Calculated properties

trigonal C1 Nb2 Se2 (P-3m1, #164)
functional: r2SCAN with the coupling to phonons
Sommerfeld coefficient γ in r2SCAN: 3.07 mJ/(mol K²)

tetragonal Mg1 Pb1 Y1 (I4/mmm, #139)
functional: r2SCAN with the coupling to phonons
Sommerfeld coefficient γ in r2SCAN: 2.60 mJ/(mol K²)

tetragonal Bi4 La2 Rh1 (P-4m2, #115)
functional: r2SCAN with the coupling to phonons
Sommerfeld coefficient γ in r2SCAN: 32.75 mJ/(mol K²)

tetragonal Al2 Si1 Ti1 (I4/mmm, #139)
functional: r2SCAN with the coupling to phonons
Sommerfeld coefficient γ in r2SCAN: 6.82 mJ/(mol K²)

YZrNbH3 (P4/nmm)
functional: r2SCAN with the coupling to phonons
Sommerfeld coefficient γ in r2SCAN: 10.53 mJ/(mol K²)